the study of adsorption in HSE06 (starting from r2SCAN's structures) run on Ti2NbMo2 (R-3m, #166), (11-20) surface plane finished: H adsorption energy (HSE06) = -1.14 eV, N adsorption energy (HSE06) = -2.80 eV, E_ads(H) − E_ads(N) (HSE06) = 1.66 eV